Computed values

With r2SCAN, we obtain for Sc2ZrNi3Al3 intermetallic (space group Amm2) a mean net atomic charge of Sc from Bader analysis of 1.53 e, a mean net atomic charge of Zr from Bader analysis of 1.45 e, a mean net atomic charge of Ni from Bader analysis of -2.36 e and a mean net atomic charge of Al from Bader analysis of 0.86 e.
Calculations on LiScGa2Cl6 (space group P21/c) with r2SCAN yield an energy above the convex hull of 87 meV atom⁻¹, a cohesive energy per atom of 3.59 eV per atom and a volumetric mass density of 2.82 g/cm^3.
With r2SCAN, we obtain for KGa3 intermetallic (space group I-4m2) (for T = 600 K) a 100 × F_cubic/F_harmonic at classical thermal displacements of 30, a four-phonon percentage of the total scattering rate of heat-carrying phonons of 14 and a Wigner coherence term as a percentage of total κL of 30.
Calculations on BaSrAuBi intermetallic (space group F-43m) with r²SCAN+rVV10 and r²SCAN yield a dimensionless Fröhlich coupling strength for electrons of 0.294, an electron polaron stabilization energy of 3.9 meV, an electron-polaron mass m_pol of 0.16 m_0 and an average LO phonon energy of 13 meV.
Calculations on an As2Te3(100)/MgO(100) heterostructure with r²SCAN+rVV10 with HSE06 band edges yield a valence band offset of As2Te3 with respect to MgO of 1.52 eV and a conduction band offset of As2Te3 with respect to MgO of -4.51 eV.
With LDA, we obtain for C11H12FIN4O3 (space group P1) a hole conductivity effective mass (directional harmonic mean) of 2.403 m_0.
With r²SCAN+rVV10, we obtain for Y5Sb4Te (space group I4/m) a reflectivity for light of wavelength 450 nm of 37 %, a reflectivity for light of wavelength 550 nm of 38 %, a reflectivity for light of wavelength 633 nm of 37 % and a reflectivity for light of wavelength 650 nm of 37 %.
Calculations on Hf2Ta4C3P3 (space group C2/c) with r2SCAN yield a Vzz at the Hf nucleus of -6.82 ×10²¹ V/m², an electric field gradient asymmetry η at the hafnium nucleus of 0.30, a size of the Hf NMR quadrupolar coupling CQ of 556 MHz and a highest NQR transition frequency for Hf of 118 MHz.
Calculations on LaAg4Ga2 intermetallic (space group Cmmm) with r2SCAN yield an ωp of 5.01 eV, a root-mean-square Fermi velocity of 6.55 ×10⁵ m/s, a ρλ of 13.8 ×10⁻¹⁶ Ω m², a minimum unscreened plasma frequency of 4.86 eV, a maximum plasma frequency of 5.29 eV and a ρλ product along the best axis of 13.2 ×10⁻¹⁶ Ω m².
Calculations on TiAl (space group I41/amd) with r2SCAN yield a lattice parameter a of 3.842 Å and a cell length c of 8.791 Å.
Calculations on La4MgIn3 (space group I4/mmm) with r2SCAN yield an unscreened intraband plasma energy of 2.42 eV, a lowest bulk plasmon energy of 11.29 eV, a plasmonic quality factor −ε1/ε2 at 633 nm of 0.03, a solar-weighted absorptance of an optically thick sample of 41 %, a daylight transmission at 10 nm thickness of 21 % and a width of the photon-energy range with hyperbolic dispersion of 0.00 eV.
With r²SCAN+U, we obtain for MnRhTaO6 (manganese rhodium tantalum oxide) (space group P42nm) a mean net atomic charge of Mn from Bader analysis of 2.05 e, a mean net atomic charge of Rh from Bader analysis of 1.50 e, a mean net atomic charge of Ta from Bader analysis of 3.02 e and a mean net atomic charge of O from Bader analysis of -1.10 e.
Calculations on InCdVBr6 (indium cadmium vanadium bromide) (space group P312) with optB86b-vdW yield a total magnetic moment per atom of 0.22 μ_B/atom.
Calculations on Cs2IF (space group P4/nmm) with r²SCAN+rVV10 yield an electron mass m* in the basal (ab) plane of 0.38 m_0 and an electron effective mass me* along the c direction of 0.51 m_0.
Calculations on Sr2P6O17 (space group P21) with r2SCAN yield a bulk elastic modulus of 31 GPa.
Calculations on K4PdP2S8 (space group P-1) with GW (G0W0 from r²SCAN) yield a calculated Eg (direct) of 3.682 eV.
With evGW+BSE, we obtain for Cs2TeO3 (space group P321) a binding energy Eb of the lowest-energy direct exciton of 1.843 eV, an excitation energy of the lowest-lying bright excitonic state of 4.633 eV and a n(589 nm) with excitonic effects of 1.706.
Calculations on YSi(010) on triclinic HfZrO4(110) [baddeleyite (110)] with r²SCAN+rVV10 yield a shortest interatomic distance across the interface of 2.28 Å and an interface dipole potential of 0.16 eV.
With r²SCAN+rVV10, we obtain for ordered Ba0.5Sr0.5S (space group R3m) an electron mass m* in the basal (ab) plane of 0.59 m_0 and an electron effective mass me* along the c direction of 0.63 m_0.
With r²SCAN+rVV10, we obtain for C8H12Cl4FeN6 (space group P-1) an energy above the convex hull of 159 meV atom⁻¹, a cohesive energy per atom of 4.47 eV per atom and a volumetric mass density of 1.99 g/cm^3.
Calculations on Ga5AlAs6 (space group C222) with LDA yield a calculated energy band gap of 0.54 eV.
With HISS, we obtain for ordered Cd0.2Hg0.8S0.2Se0.2Te0.6 (space group Cm) a calculated Eg (direct) of 0.334 eV.
Calculations on YPtGe2 (yttrium platinum germanide) (space group Cmcm) with r2SCAN yield a stiffness matrix element C11 of 134 GPa, a stiffness matrix element C12 of 101 GPa, a stiffness matrix element C13 of 76.3 GPa, a stiffness matrix element C22 of 168 GPa, a stiffness matrix element C23 of 123 GPa and a stiffness matrix element C33 of 156 GPa.
With r2SCAN, we obtain for BSe(0001) (space group R-3m) a surface energy per unit area of 0.03 J/m2.
Calculations on Tm3Mg2Al2 intermetallic (space group Cmmm) with r2SCAN yield a width of the photon-energy range with hyperbolic dispersion of 0.00 eV and an avg. Im ε_inter for λ from 800 to 2500 nm of 35.
Calculations on Ni(100) on Pd4S(001) with r²SCAN+rVV10 yield a W_sep of 4.01 J/m2, a shortest interatomic distance across the interface of 2.46 Å and a work function difference (Ni minus Pd4S) of 0.178 eV.
With r²SCAN+rVV10, we obtain for Ba4Mg3AsO (space group I4/mcm) a bulk elastic modulus of 24 GPa.
With mBEEF, we obtain for Ti5Ga2N3 (space group R-3m) (at 6 GPa) a calculated energy band gap of 0.00 eV.
With HSE06, we obtain for Sr4Rh3O10 (space group I4/mmm) a highest Rh on-site moment magnitude within atom-centered spheres of 0.68 Bohr magnetons and a highest O on-site moment magnitude within atom-centered spheres of 0.18 Bohr magnetons.
With r2SCAN, we obtain for Hf4AlP (hafnium aluminum phosphide) (space group I422) a total DOS at the Fermi energy calculated with SOC of 0.34 per eV per atom and a cohesive energy Ec including the spin-orbit interaction of 5.93 eV per atom.
Calculations on a (1 1 0) slab of GdHg intermetallic (space group Pm-3m) (10.4 Å thick film) with PBEsol yield a vacuum work function of 3.43 eV.
Calculations on VMoGe3As (space group Cm) with r²SCAN+SOC yield a heat of formation of -0.10 eV per atom.